Q: What does r2SCAN give for Ce4O7Se3Si2 (space group I41/amd)?
A: The unit-cell volume (128 atoms) is 2179 Å³.

Task: estimate the PET-OMAD-S+D3(BJ) (machine-learned potential) result for BiBr4Li (space group C2/m).
Answer: unit-cell volume (12 atoms) 326.8 Å³ and volume per atom 27.23 Å³

Q: What does r2SCAN give for K2Tc(BO3)2 (space group R-3m)?
A: The unit-cell volume (hexagonal axes, 33 atoms) is 400.0 Å³.

Q: What does PBE+D3(BJ) give for SeTe3W2 (space group P3m1)?
A: The unit-cell volume (6 atoms) is 138.5 Å³.

Q: What does optB86b-vdW give for NiPdZn2 (space group Pmmm)?
A: The unit-cell volume is 51.88 Å³ and the number of atoms in the cell is 4.

Q: What does HSE06 give for In2Li2S6Si (space group Cc)?
A: The unit-cell volume (Z = 4) is 988.7 Å³.

Task: estimate the r2SCAN result for OsB (space group I4/mmm).
Answer: unit-cell volume (Z = 4) 96.80 Å³

Q: What does PBEsol give for Au4Ge4Bi3Sb (space group P3m1)?
A: The unit-cell volume is 271.9 Å³ and the number of atoms in the cell is 12.

Q: What does r²SCAN+rVV10 give for Au2BaS4Si (space group I222)?
A: The unit-cell volume is 383.8 Å³, the number of atoms in the cell is 16 and the volume per atom is 23.99 Å³.

Q: What does PET-OMat-S (machine-learned potential) give for Ge3Ta5Ti (space group R3)?
A: The unit-cell volume (hexagonal axes) is 490.7 Å³ and the number of formula units Z is 3.

Task: estimate the HSE06 result for CuF4K (space group I4/mcm).
Answer: unit-cell volume 387.4 Å³ and number of formula units Z 4

Q: What does HSE12s give for Fe3RhSi4 (space group R3) (remark: doubtful)?
A: The unit-cell volume (hexagonal axes) is 305.0 Å³, the number of formula units Z is 3 and the volume per atom is 12.71 Å³.

Task: estimate the PET-OMAD-S (machine-learned potential) result for BCaNNi (space group P4/nmm).
Answer: unit-cell volume (8 atoms) 91.56 Å³

Q: What does PBEsol give for CuPt2 (space group I4/mmm)?
A: The unit-cell volume (6 atoms) is 83.06 Å³ and the volume per atom is 13.84 Å³.

Q: What does MACE-MPA-0 (machine-learned potential) give for Hf4InRh (space group P4/mmm)?
A: The unit-cell volume is 123.0 Å³, the number of formula units Z is 1 and the volume per atom is 20.49 Å³.

Task: estimate the PBE result for rock-salt PbTe (space group Fm-3m).
Answer: unit-cell volume (8 atoms) 283.5 Å³ and volume per atom 35.44 Å³